Simulation summary

[PET-OMat-S (machine-learned potential)] AgAuSn in #216: elastic stiffness constant C11 = 70.59 GPa, elastic stiffness constant C12 = 69.22 GPa, elastic stiffness constant C44 = -3.91 GPa